DFT results

1. MgCd₂(PO₄)₂ (P1̄): r²SCAN average volume of magnesium atoms by Bader partitioning 5.5 Å^3, average volume of cadmium atoms by Bader partitioning 15.4 Å^3, average volume of phosphorus atoms by Bader partitioning 2.7 Å^3, average volume of oxygen atoms by Bader partitioning 15.1 Å^3
2. Kr (krypton) (Im3̄m): TASK theoretical energy gap 11.45 eV [expt.: Kr (solid, Fm-3m): band gap 11.62 eV (4.2 K, exciton absorption series limit)]